Calculated properties

## α-As$_{2}$Se$_{3}$
diffusion Monte Carlo on cohesion (with LDA's fixed nodes, against r2SCAN) results
correction by diffusion Monte Carlo to the cohesive energy: 0.00 eV per atom

## FIO [P2$_{1}$2$_{1}$2$_{1}$]
diffusion Monte Carlo on cohesion (with LDA's fixed nodes, against r2SCAN+rVV10) results
correction by diffusion Monte Carlo to the cohesive energy: -0.25 eV per atom

## LiScTe2 [P-3m1]
diffusion Monte Carlo on cohesion (with LDA's fixed nodes, against r2SCAN) results
correction by diffusion Monte Carlo to the cohesive energy: -0.02 eV per atom

## NaCl-type BaSe
diffusion Monte Carlo on cohesion (with LDA's fixed nodes, against r2SCAN+rVV10) results
correction by diffusion Monte Carlo to the cohesive energy: -0.18 eV per atom

## Be$_{11}$C$_{4}$N$_{2}$ [P3m1]
diffusion Monte Carlo on cohesion (with LDA's fixed nodes, against r2SCAN+rVV10) results
correction by diffusion Monte Carlo to the cohesive energy: -0.41 eV per atom

## orthorhombic Se$_{2}$Si
diffusion Monte Carlo on cohesion (with LDA's fixed nodes, against r2SCAN+rVV10) results
correction by diffusion Monte Carlo to the cohesive energy: -0.13 eV per atom